Simulation summary

Within r²SCAN, YPt2Al (P63/mmc) is found to have a cell volume V of 149.1 Å³ and a number of atoms in the cell of 8. B2 RuAl (Pm-3m) was studied in PBE, where its cell volume V equals 27.08 Å³ and its number of formula units Z equals 1. Within HSE12, In8As7Sb (P-4m2) is found to have a cell volume V of 464.3 Å³, a number of atoms in the cell of 16 and a volume per atom of 29.02 Å³. Within r²SCAN, SrGa2O4 (P21) is found to have a cell volume V (Z = 4) of 404.9 Å³. CeRh2Ge2 (I4/mmm) was studied in SevenNet-0 (machine-learned potential), where its cell volume V (10 atoms) equals 183.0 Å³ and its volume per atom equals 18.30 Å³. white tin (Sn) was studied in LDA, where its cell volume V equals 104.1 Å³, its number of atoms in the cell equals 4 and its volume per atom equals 26.03 Å³. Ge4STe3 (R3m) was studied in PBEsol, where its cell volume V (hexagonal axes) equals 598.7 Å³ and its number of formula units Z equals 3. Within r²SCAN+U, Fe3(PO4)2(OH)3 (Pbcn) is found to have a cell volume V (Z = 4) of 749.4 Å³.